First-principles data

We ran hybrid DFT (HSE06) on the (10-11) surface of SrZnNiF6 (P-31c) (ending in F over SrF (out of SrF2) and Zn, from the bulk band edges) and found that its surface ionization potential (IP) is 7.89 eV. We ran r2SCAN+rVV10 on K6BaCl8 (Fm-3m) and found that its E_hull is 50 meV atom⁻¹, its cohesion energy is 3.60 eV per atom and its crystal density is 2.19 g/cm^3. When CuSn2GaO4 (C2/m) is calculated with HSE12s, the m_e* is 0.64 m0. When PuCu2Si2 (I4/mmm) is calculated with DFT (r2SCAN), the resistivity × MFP, worst axis is 56.3 ×10⁻¹⁶ Ω m². We ran DFT (LDA) on YPt2Al3 (P6/mmm) and found that its volume is 16.9 Å^3/atom. When a Si-on-S antisite defect (SiS) in La3AgSiS7 (P63) (Wyckoff position 6c at (0.09, 0.26, 0.52)) is calculated with r2SCAN with HSE06 band edges (remark: further charges may be stable), the triple donor level (3+/2+) above E_v is 0.60 eV, the triple donor level (3+/2+) below E_c is 2.20 eV, the transition level (2+/0) above E_v is 1.54 eV, the transition level (2+/0) below E_c is 1.26 eV, the acceptor ionization energy (0/-) is 2.01 eV and the acceptor level (0/-) below E_c is 0.79 eV. We ran r2SCAN+rVV10 on K2ZrBr4Cl2 (C2/m) and found that its energy separation between the two highest valence bands is 0.11 eV. We ran DFT (PBEsol) on Fr2CsK3I6 (C2/m) and found that its m_e* is 0.32 m0. We ran DFT (r2SCAN) on RbCu2(SO4)2(OH)·H2O (Cm) and found that its E_hull is 0.0 meV atom⁻¹, its cohesion energy is 4.11 eV per atom and its crystal density is 3.65 g/cm^3. We ran DFT (r2SCAN) on a (11-1) slab of Tl4Si5O12 (C2/c) (outermost layer Tl (out of TlSi), subsurface O, O, 2 O, Si (out of TlSi) and Tl) and found that its surface formation energy is 0.66 J/m². We ran DFT (r2SCAN) on a (10-14) slab of 57R-SiC (outermost layer Si (out of Si2C), subsurface half a layer of C, Si (out of SiC2), C, half a layer of Si4C4, Si, SiC, C (out of SiC), Si (out of SiC), C, Si3C4 (out of Si4C4) and Si) and found that its vacuum work function is 4.61 eV. Experimentally, SiC (phase not stated) has a work function of 3.5 eV (thermionic emission). We ran r2SCAN shifted to the HSE06 gap on FeAl3 (P42/mnm) and found that its long-wavelength index of refraction is 4.21, its ε_∞ is 17.8, its n(589 nm) is 4.59, its birefringence in the long-wavelength limit is 0.099, its double refraction for 589 nm light is 0.597 and its energy at which direct absorption first reaches 1 per micrometre is 1.47 eV. We ran r2SCAN+rVV10 shifted to the HSE06 gap on Cs5OCl2F (Cmc21) and found that its long-wavelength index of refraction is 1.68, its ε_∞ is 2.81, its n(589 nm) is 1.71, its birefringence in the long-wavelength limit is 0.020, its double refraction for 589 nm light is 0.027 and its Abbe number is 23. When Hf2MoSn (P4/mmm) is calculated with DFT (r2SCAN), the calculated electronic band gap E_g with SOC included is 0.00 eV. When Na6CaBr8 (Fm-3m) is calculated with r2SCAN+rVV10, the mean Bader effective charge Q_B of Na is 0.87 e, the mean Bader effective charge Q_B of Ca is 1.55 e and the mean Bader effective charge Q_B of Br is -0.85 e. When a (10-12) slab of LaGaTeO6 (P-31c) (outermost layer 2 O, subsurface 2 O and GaTe) is calculated with DFT (r2SCAN), the outward relaxation of surface O atoms relative to the slab center is -0.03 Å. When BaYMg6 (P-6m2) is calculated with DFT (r2SCAN), the R(450 nm) is 56 %, the R(550 nm) is 66 %, the R(633 nm) is 73 % and the R(650 nm) is 72 %. We ran r2SCAN with HSE06 band edges on C on N's site in Ba4B2ON4 (Cmce) (in the growth that favours it most) and found that its formation energy at the VBM for charge state 0 is 1.67 eV and its formation energy at the VBM for charge state -1 is 3.37 eV. When a freestanding sheet of NpOI (P4/nmm) (1L) is calculated with r2SCAN+D3(BJ), the cleaving energy is 0.33 J/m². We ran r2SCAN+rVV10 with HSE06 band edges on a Se-on-S antisite defect (SeS) in ordered SrSe0.75S0.25 (R-3m) (at the defect's most favorable μ limit) and found that its formation energy at the VBM for charge state 0 is -0.03 eV. When Ti6GaN (R-3) is calculated with DFT (PBEsol), the enthalpy of formation is -0.67 eV per atom. When CaBi2O4 (Fdd2) is calculated with DFT (r2SCAN), the Bi quadrupolar coupling magnitude is 204 MHz and the highest Bi NQR frequency is 32.8 MHz. We ran DFT (r2SCAN) on La2RuC4 (Ibam) and found that its average QTAIM atomic volume of La is 20.7 Å³, its average QTAIM atomic volume of Ru is 18.6 Å³ and its average QTAIM atomic volume of C is 12.7 Å³. We ran r2SCAN+rVV10 on tetragonal Cu2ZnGeSe4(101) covered by hexagonal C(0001) (remark: this method failed a lab check: work of separation) and found that its interfacial work of separation is 0.230 J/m². We ran DFT (r2SCAN) on ZrFeGa (Imma) and found that its mean Bader effective charge Q_B of Zr is 1.25 e, its mean Bader effective charge Q_B of Fe is -0.54 e and its mean Bader effective charge Q_B of Ga is -0.71 e. When Lu3Ru2Hg (P4/mmm) is calculated with DFT (r2SCAN), the density of states at the Fermi energy including spin-orbit interaction is 0.54 per eV per atom. We ran DFT (r2SCAN) on non-crystalline SiAlON (24 at.% Si, 14.7 at.% Al, 43.5 at.% O and 17.8 at.% N) (remark: a learned potential made the glass) and found that its formation energy is -2.365 eV per atom. When ordered SiSe0.5S1.5 (Cm) is calculated with r2SCAN+rVV10, the slope of ω(P) for the highest-energy phonon is 4.0 cm-1/GPa, the γ_i of the highest-frequency mode is 0.08, the minimum mode Grüneisen parameter for frequencies at or above 50 cm-1 is -0.12 and the B_0 is 12 GPa. When ordered Cs0.375Rb0.125K0.5Br (R-3m) is calculated with r2SCAN+rVV10, the m_e* is 0.39 m0. When TiV5Ru6 (Immm) is calculated with DFT (r2SCAN), the titanium 3d density of states at the Fermi energy per eV per titanium atom is 0.43, the vanadium 3d density of states at the Fermi energy per eV per vanadium atom is 1.30 and the ruthenium 4d density of states at the Fermi energy per eV per ruthenium atom is 0.47. We ran r2SCAN+rVV10 on Ca2ZnSbP (P21/m) and found that its elastic modulus c11 is 64.0 GPa, its elastic modulus c12 is 27.4 GPa, its elastic modulus c13 is 22.6 GPa, its elastic modulus c22 is 118 GPa, its elastic modulus c23 is 24.0 GPa and its elastic modulus c33 is 62.1 GPa. When CaAu2GeS4 (I222) is calculated with hybrid DFT (HSE06), the calculated VBM–CBM gap is 1.71 eV.